Simulation summary

Formula & Space group & measured & Functional & Result \\
\hline
TbMn$_{4}$Al$_{8}$ & I4/mmm, #139 & - & DFT (r2SCAN) & energy above the ground-state hull 0.0 meV atom⁻¹; total DOS at the Fermi energy 0.30 per eV per atom; unrenormalised electronic heat capacity coefficient 9.2 mJ/(mol K²); mass density 4.90 g/cm3; total magnetization excluding 4f moments 0.00 μB per formula unit \\
monoclinic BaIrO$_{3}$ & C2/m, #12 & BaIrO3 (3C): Sommerfeld coefficient = 6.85 mJ/(mol K²) (low-temperature specific heat); BaIrO3 (5H, C2/m): density = 9.08 g/cm³ (crystallographic density) & DFT (r2SCAN) & energy above the ground-state hull 11 meV atom⁻¹; cohesive energy E$_{c}$ 5.35 eV atom⁻¹; total DOS at the Fermi energy 0.31 per eV per atom; unrenormalised electronic heat capacity coefficient 3.65 mJ/(mol K²); mass density 8.94 g/cm3; formation enthalpy with spin-orbit coupling -1.835 eV atom⁻¹ \\
Zr$_{3}$CrAl$_{3}$Ge$_{2}$ & P-62m, #189 & - & DFT (r2SCAN) & energy above the ground-state hull 102 meV atom⁻¹; cohesive energy E$_{c}$ 4.89 eV atom⁻¹; total DOS at the Fermi energy 0.60 per eV per atom; unrenormalised electronic heat capacity coefficient 12.78 mJ/(mol K²); mass density 5.83 g/cm3 \\
AgNb$_{6}$Se$_{8}$ & P-3, #147 & - & DFT (r2SCAN) & energy above the ground-state hull 81 meV atom⁻¹; cohesive energy E$_{c}$ 4.99 eV atom⁻¹; total DOS at the Fermi energy 0.30 per eV per atom; unrenormalised electronic heat capacity coefficient 10.5 mJ/(mol K²); mass density 7.09 g/cm3 \\
ScHfPt & Pnma, #62 & - & DFT (r2SCAN) & energy above the ground-state hull 0.0 meV atom⁻¹; cohesive energy E$_{c}$ 6.36 eV atom⁻¹; total DOS at the Fermi energy 0.55 per eV per atom; unrenormalised electronic heat capacity coefficient 3.90 mJ/(mol K²); mass density 11.32 g/cm3; formation enthalpy with spin-orbit coupling -1.013 eV atom⁻¹ \\
Sc$_{4}$TeSe$_{2}$ & Cmcm, #63 & - & DFT (r2SCAN) & energy above the ground-state hull 73 meV atom⁻¹; cohesive energy E$_{c}$ 4.72 eV atom⁻¹; total DOS at the Fermi energy 0.52 per eV per atom; unrenormalised electronic heat capacity coefficient 8.54 mJ/(mol K²); mass density 4.97 g/cm3; formation enthalpy with spin-orbit coupling -1.370 eV atom⁻¹ \\
MnPd$_{5}$Ga & P4/mmm, #123 & - & DFT (r2SCAN) & energy above the ground-state hull 67 meV atom⁻¹; cohesive energy E$_{c}$ 4.22 eV atom⁻¹; total DOS at the Fermi energy 0.44 per eV per atom; unrenormalised electronic heat capacity coefficient 7.28 mJ/(mol K²); mass density 10.02 g/cm3 \\
Sr$_{20}$Ta$_{8}$O$_{39}$ & P1, #1 & - & DFT (r2SCAN) & energy above the ground-state hull 27 meV atom⁻¹; cohesive energy E$_{c}$ 6.33 eV atom⁻¹; total DOS at the Fermi energy 0.07 per eV per atom; unrenormalised electronic heat capacity coefficient 10.7 mJ/(mol K²); mass density 6.32 g/cm3; formation enthalpy with spin-orbit coupling -3.191 eV atom⁻¹ \\
Au$_{3}$Sn$_{2}$ & Fdd2, #43 & - & DFT (r2SCAN) & energy above the ground-state hull 60 meV atom⁻¹; cohesive energy E$_{c}$ 3.40 eV atom⁻¹; total DOS at the Fermi energy 0.25 per eV per atom; unrenormalised electronic heat capacity coefficient 3.00 mJ/(mol K²); mass density 13.01 g/cm3; formation enthalpy with spin-orbit coupling -0.039 eV atom⁻¹ \\
LiRhIn$_{2}$ & Fm-3m, #225 & - & DFT (r2SCAN) & energy above the ground-state hull 0.0 meV atom⁻¹; cohesive energy E$_{c}$ 3.45 eV atom⁻¹; total DOS at the Fermi energy 0.35 per eV per atom; unrenormalised electronic heat capacity coefficient 3.28 mJ/(mol K²); mass density 8.35 g/cm3 \\
K3Th2PuSe6 & C2/m & - & r2SCAN+rVV10 & energy above the ground-state hull 36 meV atom⁻¹; cohesive energy E$_{c}$ 4.77 eV atom⁻¹; total DOS at the Fermi energy 0.28 per eV per atom; unrenormalised electronic heat capacity coefficient 7.8 mJ/(mol K²); mass density 5.98 g/cm3; formation enthalpy with spin-orbit coupling -1.803 eV atom⁻¹ \\
NbCrIr2 & P4/mmm & - & DFT (r2SCAN) & energy above the ground-state hull 25 meV atom⁻¹; cohesive energy E$_{c}$ 6.51 eV atom⁻¹; total DOS at the Fermi energy 0.40 per eV per atom; unrenormalised electronic heat capacity coefficient 3.80 mJ/(mol K²); mass density 14.79 g/cm3; formation enthalpy with spin-orbit coupling -0.463 eV atom⁻¹ \\
LuAu$_{3}$Al$_{7}$ & R-3c, #167 & - & DFT (r2SCAN) & energy above the ground-state hull 6 meV atom⁻¹; cohesive energy E$_{c}$ 4.14 eV atom⁻¹; total DOS at the Fermi energy 0.18 per eV per atom; unrenormalised electronic heat capacity coefficient 4.7 mJ/(mol K²); mass density 8.18 g/cm3; formation enthalpy with spin-orbit coupling -0.560 eV atom⁻¹ \\
YIr4Ge6 & I-42m & - & DFT (r2SCAN) & energy above the ground-state hull 16 meV atom⁻¹; cohesive energy E$_{c}$ 5.60 eV atom⁻¹; total DOS at the Fermi energy 0.21 per eV per atom; unrenormalised electronic heat capacity coefficient 5.3 mJ/(mol K²); mass density 11 g/cm3; formation enthalpy with spin-orbit coupling -0.505 eV atom⁻¹ \\
Sc$_{11}$Mg$_{9}$Ni$_{4}$ & Cmmm, #65 & - & DFT (r2SCAN) & energy above the ground-state hull 11 meV atom⁻¹; cohesive energy E$_{c}$ 3.45 eV atom⁻¹; total DOS at the Fermi energy 0.94 per eV per atom; unrenormalised electronic heat capacity coefficient 53.3 mJ/(mol K²); mass density 3.18 g/cm3 \\
Ag5Br5Cl2 & P-1 & - & r2SCAN+rVV10 & energy above the ground-state hull 25 meV atom⁻¹; cohesive energy E$_{c}$ 2.60 eV atom⁻¹; total DOS at the Fermi energy 0.40 per eV per atom; unrenormalised electronic heat capacity coefficient 11.4 mJ/(mol K²); mass density 5.72 g/cm3 \\
LaAu$_{4}$As & F-43m, #216 & - & DFT (r2SCAN) & energy above the ground-state hull 145 meV atom⁻¹; cohesive energy E$_{c}$ 3.88 eV atom⁻¹; total DOS at the Fermi energy 0.05 per eV per atom; unrenormalised electronic heat capacity coefficient 0.72 mJ/(mol K²); mass density 13.28 g/cm3; formation enthalpy with spin-orbit coupling -0.474 eV atom⁻¹ \\
Ti4MnIn3 & P4/mmm & - & DFT (r2SCAN) & energy above the ground-state hull 49 meV atom⁻¹; cohesive energy E$_{c}$ 3.86 eV atom⁻¹; total DOS at the Fermi energy 0.60 per eV per atom; unrenormalised electronic heat capacity coefficient 11.36 mJ/(mol K²); mass density 6.97 g/cm3 \\
Sc2N & I41/amd & - & DFT (r2SCAN) & energy above the ground-state hull 68 meV atom⁻¹; cohesive energy E$_{c}$ 5.68 eV atom⁻¹; total DOS at the Fermi energy 0.48 per eV per atom; unrenormalised electronic heat capacity coefficient 3.36 mJ/(mol K²); mass density 3.60 g/cm3 \\
Ti6Sn2P & P-62m & - & DFT (r2SCAN) & energy above the ground-state hull 0.0 meV atom⁻¹; cohesive energy E$_{c}$ 4.89 eV atom⁻¹; total DOS at the Fermi energy 0.66 per eV per atom; unrenormalised electronic heat capacity coefficient 14.04 mJ/(mol K²); mass density 5.87 g/cm3; formation enthalpy with spin-orbit coupling -0.671 eV atom⁻¹ \\
RbFeZrS$_{3}$ & Cmcm, #63 & - & DFT (r2SCAN) & energy above the ground-state hull 0.0 meV atom⁻¹; cohesive energy E$_{c}$ 4.77 eV atom⁻¹; total DOS at the Fermi energy 0.23 per eV per atom; unrenormalised electronic heat capacity coefficient 3.30 mJ/(mol K²); mass density 3.96 g/cm3 \\
ZrZnGa & Pnma, #62 & - & DFT (r2SCAN) & energy above the ground-state hull 0.0 meV atom⁻¹; cohesive energy E$_{c}$ 3.89 eV atom⁻¹; total DOS at the Fermi energy 0.31 per eV per atom; unrenormalised electronic heat capacity coefficient 2.22 mJ/(mol K²); mass density 7.36 g/cm3 \\
MgRh2Al3 & Cmcm & - & DFT (r2SCAN) & energy above the ground-state hull 109 meV atom⁻¹; cohesive energy E$_{c}$ 4.61 eV atom⁻¹; total DOS at the Fermi energy 0.28 per eV per atom; unrenormalised electronic heat capacity coefficient 3.90 mJ/(mol K²); mass density 4.96 g/cm3 \\
YFeGa$_{4}$ & P2$_{1}$/m, #11 & - & DFT (r2SCAN) & energy above the ground-state hull 73 meV atom⁻¹; cohesive energy E$_{c}$ 3.73 eV atom⁻¹; total DOS at the Fermi energy 0.31 per eV per atom; unrenormalised electronic heat capacity coefficient 4.44 mJ/(mol K²); mass density 6.80 g/cm3 \\